Calculated properties

Crystal	Symmetry	Theory	Strain ε of the layer when freed from the bulk [%]	Interlayer distance in the bulk crystal [Å]	d_min (interlayer, atom to atom) [Å]
tetragonal AcPbO2Br	I4mm, tetragonal	r²SCAN+rVV10	-0.8	6.46	3.75
rhombohedral SrTlTeBr	R3m, rhombohedral	r²SCAN+rVV10	-1.1	7.97	3.72